Computed values

crystal & symmetry & method & N(EF) [per eV per atom] \\
\hline
PdCu4Sb & F-43m & r2SCAN & 0.37 \\
TiCoNiPt & Pmmm & r2SCAN & 0.29 \\
Rh2PtSb & P4/mmm & r2SCAN & 0.66 \\
Ca2Au6Ga & P-3m1 & r2SCAN & 0.40 \\
Mg5Ag4Zn2 & P-1 & r2SCAN & 0.26 \\
TiTaCuAu & P4mm & r2SCAN & 0.40 \\
TiFeCo6 & P4/mmm & r2SCAN & 0.59 \\
Bi5Cu4S10 & C2/m & r2SCAN & 0.38 \\
ScRh2 & Fd-3m & r2SCAN & 0.57 \\
Pd12In3Sn & P4/mmm & r2SCAN & 0.68 \\
Cr3CoP4 & Pm & r2SCAN & 0.43 \\
PbFeIn2O6 & R3 & r²SCAN+U & 0.14 \\
FeCuZn & Pbcm & r2SCAN & 0.42 \\
SrCu7O12 & Im-3 & r2SCAN & 0.40 \\
InNbSeS & P3m1 & r2SCAN & 0.39 \\
Sr2CoO4 & C2/m & r²SCAN+U & 0.047 \\
Sc3Cu8In & P3m1 & r2SCAN & 0.52 \\
Ti3Mn2Ga6 & Pmmn & r2SCAN & 0.50 \\
ScZrFe4 & F-43m & r2SCAN & 0.34 \\
MgHf2Zr & P4mm & r2SCAN & 0.95 \\
NiAsTe & Pmn21 & r2SCAN & 0.56 \\
Ca3Pt2 & R-3 & r2SCAN & 0.38 \\
Hf3Fe2In & P4/mmm & r2SCAN & 0.57 \\
Zr3O & R-3c & r2SCAN & 0.34 \\
Rh2In2Ga & Immm & r2SCAN & 0.37 \\
TiCo4Al5 & P4/mmm & r2SCAN & 0.43 \\
CeTcPH & P4/nmm & r2SCAN & 0.69 \\
TaNb4Pt & P2_1/m & r2SCAN & 0.80 \\
alpha2-Ti3Ga & - & r2SCAN & 0.60 \\
Sr3Pt2Sb4 & C2/m & r²SCAN+rVV10 & 0.36 \\
DyZn2 & Imma & r2SCAN & 0.54 \\
LaPd9Sn2 & P4/mmm & r2SCAN & 0.19 \\